{"compound": "Cu3CoCd2Mg2", "space_group": "P4mm, no. 99", "system": "1 + 1 superlattice", "method": "PBEsol+DMFT", "electronic specific-heat coefficient γ [mJ/(mol K²)]": 22.280}
{"compound": "Ru3Ir", "space_group": "Pm-3m, no. 221", "method": "PBEsol+DMFT", "electronic specific-heat coefficient γ [mJ/(mol K²)]": 10.252}
{"compound": "CoPbBaGe2", "space_group": "I4mm, no. 107", "system": "on the lattice of BaPbRhGe2", "method": "PBEsol+DMFT", "electronic specific-heat coefficient γ [mJ/(mol K²)]": 11.280}
{"compound": "Rh2LaP2", "space_group": "P4/nmm, no. 129", "method": "PBEsol+DMFT", "electronic specific-heat coefficient γ [mJ/(mol K²)]": 6.170}
{"compound": "Rh4Au2Ni5", "space_group": "P-1", "system": "on the lattice of Co2Rh4Ni5", "method": "PBEsol+DMFT", "electronic specific-heat coefficient γ [mJ/(mol K²)]": 62.24}
{"compound": "Ta2VMo2", "space_group": "R-3m", "method": "PBEsol+DMFT", "electronic specific-heat coefficient γ [mJ/(mol K²)]": 10.620}
{"compound": "RuHf2", "space_group": "P-3m1, no. 164", "method": "PBEsol+DMFT", "electronic specific-heat coefficient γ [mJ/(mol K²)]": 9.813}
{"compound": "InCoSc2", "space_group": "P4/mmm, no. 123", "method": "PBEsol+DMFT", "electronic specific-heat coefficient γ [mJ/(mol K²)]": 10.152}
{"compound": "NiMg", "space_group": "P6_3/mmc, no. 194", "method": "PBEsol+DMFT", "electronic specific-heat coefficient γ [mJ/(mol K²)]": 3.354}
{"compound": "Sn4Ru3", "space_group": "R-3m, no. 166", "method": "PBEsol+DMFT", "electronic specific-heat coefficient γ [mJ/(mol K²)]": 8.981}
{"compound": "PtNi", "space_group": "R-3m", "system": "-0.5% biaxial strain in the (11-20) plane", "method": "PBEsol+DMFT", "electronic specific-heat coefficient γ [mJ/(mol K²)]": 22.74, "measured": "unstrained Pt0.5Ni0.5 (alloy, disordered fcc, Fm-3m): Sommerfeld coefficient 12.81 mJ/(mol K²) (polycrystal, disordered, low-temperature specific heat)"}
{"compound": "RhRuHf4", "space_group": "P4/mmm, no. 123", "method": "PBEsol+DMFT", "electronic specific-heat coefficient γ [mJ/(mol K²)]": 9.606}
{"compound": "HfTiCo2Pd2In2", "space_group": "P4mm", "system": "1 + 1 superlattice", "method": "PBEsol+DMFT", "electronic specific-heat coefficient γ [mJ/(mol K²)]": 36.584}
{"compound": "Cu3Ag2Co2", "space_group": "C2/m, no. 12", "method": "PBEsol+DMFT", "electronic specific-heat coefficient γ [mJ/(mol K²)]": 109.41}
{"compound": "L12 Rh3Nb", "system": "-1.5% biaxial strain in the (110) plane", "method": "PBEsol+DMFT", "electronic specific-heat coefficient γ [mJ/(mol K²)]": 5.624}
{"compound": "Mo4HfSe10", "space_group": "P-3m1, no. 164", "method": "PBEsol+DMFT", "electronic specific-heat coefficient γ [mJ/(mol K²)]": 14.85}
{"compound": "TiYGe", "space_group": "I4/mmm, no. 139", "method": "PBEsol+DMFT", "electronic specific-heat coefficient γ [mJ/(mol K²)]": 16.047}
{"compound": "La5Nb2O12", "space_group": "C2/m", "system": "+0.75% uniaxial strain along [100]", "method": "PBEsol+DMFT", "electronic specific-heat coefficient γ [mJ/(mol K²)]": 6.74}
{"compound": "(10-10)-oriented NiAs-type cobalt monosulfide surface (CoS)", "space_group": "P6_3/mmc, no. 194", "system": "5.7 Å film", "method": "PBEsol+DMFT", "electronic specific-heat coefficient γ [mJ/(mol K²)]": 9.130}
{"compound": "PdCoMnV", "space_group": "Pmmm, no. 47", "method": "PBEsol+DMFT", "electronic specific-heat coefficient γ [mJ/(mol K²)]": 44.08}
{"compound": "WMoBaO6", "space_group": "P-31m, no. 162", "method": "PBEsol+DMFT", "electronic specific-heat coefficient γ [mJ/(mol K²)]": 26.523}
{"compound": "Ag2V3TiZr6", "space_group": "I4mm, no. 107", "method": "PBEsol+DMFT", "electronic specific-heat coefficient γ [mJ/(mol K²)]": 65.06}
{"compound": "Sn2TiSc3N2", "space_group": "P3m1, no. 156", "method": "PBEsol+DMFT", "electronic specific-heat coefficient γ [mJ/(mol K²)]": 8.056}
{"compound": "Hf3Fe2Cu", "space_group": "P4/mmm", "method": "PBEsol+DMFT", "electronic specific-heat coefficient γ [mJ/(mol K²)]": 7.962}